Crystal & Space group & Functional & Remark & Result \\
\hline
cubic NbIr$_3$ & Pm$\bar{3}$m & PET-OMAD-S (machine-learned potential) & - & volume of the conventional unit cell (Z = 1) 58.57 Å³; volume per atom 14.64 Å³ \\
trigonal Ti$_2$Fe$_4$Ga$_3$ & P$\bar{3}$m1 & r²SCAN & - & volume of the conventional unit cell (Z = 1) 118.1 Å³ \\
tetragonal Sn$_5$STe$_4$ & I4/mmm & PBE & - & volume of the conventional unit cell 627.9 Å³; number of formula units Z 2 \\
triclinic Al$_4$S$_4$IClBr$_2$ & P1 & PET-OMat-S+D3(BJ) (machine-learned potential) & - & volume of the conventional unit cell 316.9 Å³; number of atoms in the cell 12; volume per atom 26.41 Å³ \\
triclinic NaGdP$_2$S$_6$ & P$\bar{1}$ & r²SCAN & - & volume of the conventional unit cell 460.0 Å³; number of formula units Z 2; volume per atom 23.00 Å³ \\
LiSbSe2 & Cm & PET-MAD-S 1.6 (machine-learned potential) & - & volume of the conventional unit cell 195.2 Å³; number of formula units Z 2; volume per atom 24.40 Å³ \\
ZnCoCl4 & C2221 & r²SCAN+U+rVV10 & - & volume of the conventional unit cell 585.6 Å³; number of atoms in the cell 24 \\
tetragonal ZrSiTe & P4/nmm & PBE & - & volume of the conventional unit cell (Z = 2) 138.7 Å³ \\
LiCd2AlTe4 & I-4 & r²SCAN+rVV10 & - & volume of the conventional unit cell (16 atoms) 508.6 Å³ \\
L12 Pt$_3$Ag & - & r²SCAN & - & volume of the conventional unit cell 62.50 Å³; number of formula units Z 1 \\
TiZrMo4 & F-43m & MS2 & - & volume of the conventional unit cell 417.8 Å³; number of atoms in the cell 24; volume per atom 17.41 Å³ \\
Fe2CoPt2Ni & P4mm & r²SCAN+rVV10 & - & volume of the conventional unit cell (Z = 1) 76.72 Å³ \\
monoclinic HgCN$_2$ & P2$_1$/c & rVV10 & - & volume of the conventional unit cell (Z = 4) 251.9 Å³ \\
monoclinic Fe$_3$Pt$_5$ & Pm & EAM (force field) & - & volume of the conventional unit cell 107.4 Å³; number of atoms in the cell 8 \\
triclinic H$_2$AlI$_5$ & P1 & r²SCAN+D3(BJ) & - & volume of the conventional unit cell 280.5 Å³; number of formula units Z 1 \\
tetragonal BaSrZr$_2$O$_6$ & P4/mmm & PBEsol & - & volume of the conventional unit cell 143.1 Å³; number of atoms in the cell 10 \\
tetragonal Cu$_4$ZrS$_4$ & I$\bar{4}$2m & MACE-MPA-0 (machine-learned potential) & - & volume of the conventional unit cell 336.3 Å³; number of formula units Z 2; volume per atom 18.69 Å³ \\
trigonal Nb$_3$MoAl$_2$B$_2$ & P3m1 & HISS & - & volume of the conventional unit cell (8 atoms) 116.4 Å³ \\
cubic WO$_3$ & Pm$\bar{3}$m & LDA & doubtful & volume of the conventional unit cell 53.31 Å³; number of formula units Z 1 \\
orthorhombic Sc$_6$Ni$_5$Ru & Cmmm & r²SCAN & - & volume of the conventional unit cell (Z = 2) 377.0 Å³ \\
ZrCo2Ni & Cmcm & r²SCAN & - & volume of the conventional unit cell (16 atoms) 212.6 Å³; volume per atom 13.29 Å³ \\
InAl4P2As3 & I-4m2 & r²SCANh+SOC & - & volume of the conventional unit cell (20 atoms) 455.5 Å³ \\
Zr3Si5 & P-62m & r²SCAN & - & volume of the conventional unit cell 133.6 Å³; number of atoms in the cell 8 \\
wurtzite InN & P6$_3$mc & PET-OMAD-S (machine-learned potential) & - & volume of the conventional unit cell (Z = 2) 62.13 Å³; volume per atom 15.53 Å³ \\
tetragonal Sc$_4$IrIn$_3$ & P4/mmm & r²SCAN & - & volume of the conventional unit cell (Z = 1) 167.4 Å³ \\
Sr3InO & Pm-3m & PBEsol & - & volume of the conventional unit cell (Z = 1) 136.1 Å³; volume per atom 27.22 Å³ \\
tetragonal TlGaTe$_2$ & I4/mcm & r²SCAN+rVV10 & - & volume of the conventional unit cell (16 atoms) 489.9 Å³ \\
monoclinic Mo$_2$WRu$_3$Ni$_6$ & C2/m & HSE06 & - & volume of the conventional unit cell 295.0 Å³; number of atoms in the cell 24; volume per atom 12.29 Å³ \\
trigonal TaNb$_3$Ga$_2$B$_2$ & P3m1 & r²SCAN & - & volume of the conventional unit cell (8 atoms) 120.4 Å³ \\
trigonal B$_2$Al$_4$AsSb$_5$ & P3m1 & r²SCAN & - & volume of the conventional unit cell (12 atoms) 295.2 Å³ \\
cubic Cs$_2$VPbI$_6$ & Fm$\bar{3}$m & PET-OMat-S (machine-learned potential) & - & volume of the conventional unit cell 1794 Å³; number of atoms in the cell 40 \\
cubic Ti$_3$VC$_4$ & Pm$\bar{3}$m & r²SCAN & - & volume of the conventional unit cell 78.32 Å³; number of atoms in the cell 8 \\